Computed values

## zinc-blende GaP [F-43m], O on P's site next to Te on P's site
DFT (r2SCAN) results
remark: the host may rearrange around O_P–Te_P(0)
pair binding energy (energy cost of separating the pair) for O_P[1-] + Te_P[1+] → (O_P–Te_P)[0]: 1.02 eV

## quartz (SiO2) [P3221, no. 154], C_O–Mg_Si center
DFT (r2SCAN) results
remark: the host may rearrange around Mg_Si(0)
pair binding energy (energy cost of separating the pair) for C_O[0] + Mg_Si[0] → (C_O–Mg_Si)[0]: 4.63 eV

## β-Ga2O3 [C2/m], Ca on Ga's site next to Mg on Ga's site
DFT (r2SCAN) results
pair binding energy (energy cost of separating the pair) for Ca_Ga[0] + Mg_Ga[0] → (Ca_Ga–Mg_Ga)[0]: -0.11 eV
pair binding energy (energy cost of separating the pair) for Ca_Ga[1-] + Mg_Ga[0] → (Ca_Ga–Mg_Ga)[1-]: -0.09 eV
pair binding energy (energy cost of separating the pair) for Ca_Ga[1-] + Mg_Ga[1-] → (Ca_Ga–Mg_Ga)[2-]: -0.45 eV

## baddeleyite-type HfO2, Sn_Hf–Li_i center
DFT (r2SCAN) results
pair binding energy (energy cost of separating the pair) for Sn_Hf[0] + Li_i[1+] → (Sn_Hf–Li_i)[1+]: 0.19 eV
pair binding energy (energy cost of separating the pair) for Sn_Hf[2-] + Li_i[1+] → (Sn_Hf–Li_i)[1-]: 0.70 eV

## 4H-SiC [P63mc], Be on Si's site next to Mg on Si's site
hybrid DFT (HSE06) results
pair binding energy (energy cost of separating the pair) for Be_Si[0] + Mg_Si[0] → (Be_Si–Mg_Si)[0]: 0.77 eV
pair binding energy (energy cost of separating the pair) for Be_Si[1-] + Mg_Si[0] → (Be_Si–Mg_Si)[1-]: 0.43 eV
pair binding energy (energy cost of separating the pair) for Be_Si[1-] + Mg_Si[1-] → (Be_Si–Mg_Si)[2-]: 0.01 eV
pair binding energy (energy cost of separating the pair) for Be_Si[2-] + Mg_Si[1-] → (Be_Si–Mg_Si)[3-]: -0.37 eV

## beta-Si3N4, Ge_Si–H_i center
PBE0 results
pair binding energy (energy cost of separating the pair) for Ge_Si[0] + H_i[1+] → (Ge_Si–H_i)[1+]: 0.06 eV
pair binding energy (energy cost of separating the pair) for Ge_Si[0] + H_i[1-] → (Ge_Si–H_i)[1-]: 0.69 eV

## monoclinic ZrO2 [P21/c], Ca on Zr's site next to Y on Zr's site
DFT (r2SCAN) results
remark: the host may rearrange around Ca_Zr–Y_Zr(-1); the host may rearrange around Ca_Zr(0)
pair binding energy (energy cost of separating the pair) for Ca_Zr[0] + Y_Zr[1-] → (Ca_Zr–Y_Zr)[1-]: 0.42 eV

## MgO, Na_Mg–Ti_Mg center
hybrid DFT (HSE06) results
pair binding energy (energy cost of separating the pair) for Fermi energy at the valence band edge: 0.67 eV
pair binding energy (energy cost of separating the pair) for Fermi energy at mid-gap: 0.76 eV
pair binding energy (energy cost of separating the pair) for Fermi energy at the conduction band edge: 0.09 eV
pair binding energy (energy cost of separating the pair) for neutral defects: 5.19 eV

## diamond cubic Si [Fd-3m], As on Si's site next to Te on Si's site
hybrid DFT (HSE06) results
pair binding energy (energy cost of separating the pair) for As_Si[1+] + Te_Si[1+] → (As_Si–Te_Si)[2+]: -0.22 eV
pair binding energy (energy cost of separating the pair) for As_Si[1+] + Te_Si[0] → (As_Si–Te_Si)[1+]: 0.72 eV

## CuAu-type In0.5Ga0.5As, C_As–Zn_Ga center, ordered alloy structure
hybrid DFT (HSE06) results
pair binding energy (energy cost of separating the pair) for Fermi energy at the valence band edge: -0.40 eV
pair binding energy (energy cost of separating the pair) for Fermi energy at mid-gap: -0.40 eV
pair binding energy (energy cost of separating the pair) for Fermi energy at the conduction band edge: -0.40 eV
pair binding energy (energy cost of separating the pair) for neutral defects: -0.40 eV

## hexagonal La2O3, Sr_La–Sr_La center
hybrid DFT (HSE06) results
remark: the host may rearrange around Sr_La–Sr_La(0)
pair binding energy (energy cost of separating the pair) for Sr_La[0] + Sr_La[0] → (Sr_La–Sr_La)[0]: 1.37 eV

## InGaZnO4 [P2/m, no. 10], N_O–Si_Ga center, ordered alloy structure
PBE0 results
remark: the host may rearrange around N_O(+2)
pair binding energy (energy cost of separating the pair) for N_O[2+] + Si_Ga[1+] → (N_O–Si_Ga)[3+]: -0.36 eV

## AlN, O_N–Si_Al center
hybrid DFT (HSE06) results
pair binding energy (energy cost of separating the pair) for O_N[1+] + Si_Al[1+] → (O_N–Si_Al)[2+]: -1.11 eV
pair binding energy (energy cost of separating the pair) for O_N[1-] + Si_Al[1+] → (O_N–Si_Al)[0]: 1.53 eV
pair binding energy (energy cost of separating the pair) for O_N[1-] + Si_Al[1+] + e⁻ → (O_N–Si_Al)[1-]: 1.56 eV

## bixbyite In2O3, O_i–O_i center
DFT (r2SCAN) results
pair binding energy (energy cost of separating the pair) for O_i[1+] + O_i[1+] → (O_i–O_i)[2+]: 0.08 eV
pair binding energy (energy cost of separating the pair) for O_i[0] + O_i[1+] → (O_i–O_i)[1+]: 0.43 eV
pair binding energy (energy cost of separating the pair) for O_i[0] + O_i[0] → (O_i–O_i)[0]: 0.17 eV
pair binding energy (energy cost of separating the pair) for O_i[2-] + O_i[0] → (O_i–O_i)[2-]: 0.33 eV

## rhombohedral LaAlO3, N_O–Va_O center
DFT (r2SCAN) results
remark: N_O–v_O(+5) may not be converged
pair binding energy (energy cost of separating the pair) for N_O[3+] + Va_O[2+] → (N_O–Va_O)[5+]: -0.54 eV

## theta-Al2O3, Va_Al–Va_O center
hybrid DFT (HSE06) results
remark: v_Al(-3) may not be converged
pair binding energy (energy cost of separating the pair) for Va_Al[3-] + Va_O[2+] → (Va_Al–Va_O)[1-]: 4.57 eV
pair binding energy (energy cost of separating the pair) for Va_Al[3-] + Va_O[1+] → (Va_Al–Va_O)[2-]: 2.89 eV
pair binding energy (energy cost of separating the pair) for Va_Al[3-] + Va_O[0] → (Va_Al–Va_O)[3-]: 0.26 eV

## cubic Y2O3 [Ia-3, no. 206], Al_Y–Hf_Y center
hybrid DFT (HSE06) results
pair binding energy (energy cost of separating the pair) for Fermi level at the host's own trapped hole's level: -0.51 eV
pair binding energy (energy cost of separating the pair) for Fermi energy at mid-gap: 0.21 eV
pair binding energy (energy cost of separating the pair) for Fermi energy at the conduction band edge: 0.16 eV
pair binding energy (energy cost of separating the pair) for neutral defects: 0.36 eV

## ZrSiO4 [I41/amd], La on Zr's site next to Y on Zr's site
DFT (r2SCAN) results
pair binding energy (energy cost of separating the pair) for La_Zr[0] + Y_Zr[1-] → (La_Zr–Y_Zr)[1-]: 0.06 eV
pair binding energy (energy cost of separating the pair) for La_Zr[1-] + Y_Zr[1-] → (La_Zr–Y_Zr)[2-]: -0.29 eV

## zinc-blende CdTe [F-43m], P on Te's site next to a vacancy of Te
hybrid DFT (HSE06) results
pair binding energy (energy cost of separating the pair) for Fermi energy at mid-gap: 0.63 eV
pair binding energy (energy cost of separating the pair) for neutral defects: 1.38 eV

## InP, C_P–Cd_In center
DFT (r2SCAN) results
remark: C_P–Cd_In can rearrange into a lower defect
pair binding energy (energy cost of separating the pair) for C_P[1-] + Cd_In[1-] → (C_P–Cd_In)[2-]: -0.48 eV

## GaN, Sn_Ga–Va_N center
DFT (r2SCAN) results
pair binding energy (energy cost of separating the pair) for Sn_Ga[1+] + Va_N[1+] → (Sn_Ga–Va_N)[2+]: 0.34 eV
pair binding energy (energy cost of separating the pair) for Sn_Ga[1+] + Va_N[0] → (Sn_Ga–Va_N)[1+]: 0.92 eV
pair binding energy (energy cost of separating the pair) for Sn_Ga[1+] + Va_N[1-] → (Sn_Ga–Va_N)[0]: 1.53 eV

## ordered Hf0.5Zr0.5O2 [Pc, no. 7], Y_Zr–H_i center, ordered alloy structure
hybrid DFT (HSE06) results
pair binding energy (energy cost of separating the pair) for Fermi energy at mid-gap: 0.21 eV
pair binding energy (energy cost of separating the pair) for Fermi energy at the conduction band edge: 0.17 eV
pair binding energy (energy cost of separating the pair) for neutral defects: 4.88 eV

## diamond (C), Be_C–S_C center
hybrid DFT (HSE06) results
pair binding energy (energy cost of separating the pair) for Fermi energy at the valence band edge: 2.70 eV
pair binding energy (energy cost of separating the pair) for Fermi energy at mid-gap: 5.91 eV
pair binding energy (energy cost of separating the pair) for Fermi energy at the conduction band edge: 1.90 eV
pair binding energy (energy cost of separating the pair) for neutral defects: 9.02 eV

## zinc-blende Si0.5Ge0.5 [F-43m, no. 216], B_Si–Va_Si center, ordered alloy structure
hybrid DFT (HSE06) results
remark: B_Si–v_Si(-3) can rearrange into a lower defect; B_Si–v_Si can rearrange into a lower defect; B_Si(-1) can rearrange into a lower defect
pair binding energy (energy cost of separating the pair) for Fermi energy at the conduction band edge: -0.46 eV